Computed values

Q: What does DFT (r2SCAN) give for GaPdLi₂ (F4̄3m, No. 216)?
A: The one-dimensional r.m.s. amplitude of vibration of lithium atoms at 0 K is 0.088 Å, the one-dimensional r.m.s. amplitude of vibration of palladium atoms at 0 K is 0.042 Å and the one-dimensional r.m.s. amplitude of vibration of gallium atoms at 0 K is 0.046 Å.

Q: What does DFT (r2SCAN) give for Ba2MoO3F4 (Cc)?
A: The one-dimensional r.m.s. amplitude of vibration of barium atoms at 0 K is 0.039 Å, the one-dimensional r.m.s. amplitude of vibration of molybdenum atoms at 0 K is 0.034 Å, the one-dimensional r.m.s. amplitude of vibration of oxygen atoms at 0 K is 0.063 Å and the one-dimensional r.m.s. amplitude of vibration of fluorine atoms at 0 K is 0.069 Å.

Q: What does DFT (r2SCAN) give for Ir₄Sr₁₁O₂₄ (I4₁/a, No. 88)?
A: The one-dimensional r.m.s. amplitude of vibration of strontium atoms at 0 K is 0.042 Å, the one-dimensional r.m.s. amplitude of vibration of iridium atoms at 0 K is 0.028 Å and the one-dimensional r.m.s. amplitude of vibration of oxygen atoms at 0 K is 0.061 Å.

Task: estimate the DFT (r2SCAN) result for Heusler Cu2ZrAl (Fm-3m).
Answer: one-dimensional r.m.s. amplitude of vibration of copper atoms at 0 K 0.049 Å, one-dimensional r.m.s. amplitude of vibration of zirconium atoms at 0 K 0.037 Å and one-dimensional r.m.s. amplitude of vibration of aluminum atoms at 0 K 0.051 Å

Q: What does r2SCAN+rVV10 give for Ba₂GeAs₂ (P2₁/c, No. 14)?
A: The one-dimensional r.m.s. amplitude of vibration of barium atoms at 0 K is 0.041 Å, the one-dimensional r.m.s. amplitude of vibration of germanium atoms at 0 K is 0.044 Å and the one-dimensional r.m.s. amplitude of vibration of arsenic atoms at 0 K is 0.046 Å.

Task: estimate the r2SCAN+U+rVV10 result for VNICl₃ (P1̄, No. 2).
Answer: one-dimensional r.m.s. amplitude of vibration of vanadium atoms at 0 K 0.047 Å, one-dimensional r.m.s. amplitude of vibration of nitrogen atoms at 0 K 0.064 Å, one-dimensional r.m.s. amplitude of vibration of iodine atoms at 0 K 0.049 Å and one-dimensional r.m.s. amplitude of vibration of chlorine atoms at 0 K 0.060 Å

Task: estimate the DFT (r2SCAN) result for ZrFeSi (Pnma).
Answer: one-dimensional r.m.s. amplitude of vibration of zirconium atoms at 0 K 0.034 Å, one-dimensional r.m.s. amplitude of vibration of iron atoms at 0 K 0.041 Å and one-dimensional r.m.s. amplitude of vibration of silicon atoms at 0 K 0.045 Å

Task: estimate the DFT (r2SCAN) result for Mg(OH)F (magnesium hydroxyfluoride) (Pnma, No. 62).
Answer: one-dimensional r.m.s. amplitude of vibration of magnesium atoms at 0 K 0.051 Å, one-dimensional r.m.s. amplitude of vibration of oxygen atoms at 0 K 0.057 Å, one-dimensional r.m.s. amplitude of vibration of hydrogen atoms at 0 K 0.141 Å and one-dimensional r.m.s. amplitude of vibration of fluorine atoms at 0 K 0.060 Å

Task: estimate the DFT (r2SCAN) result for Cs2KIrO6 (Fm-3m).
Answer: one-dimensional r.m.s. amplitude of vibration of cesium atoms at 0 K 0.047 Å, one-dimensional r.m.s. amplitude of vibration of potassium atoms at 0 K 0.055 Å, one-dimensional r.m.s. amplitude of vibration of iridium atoms at 0 K 0.031 Å and one-dimensional r.m.s. amplitude of vibration of oxygen atoms at 0 K 0.069 Å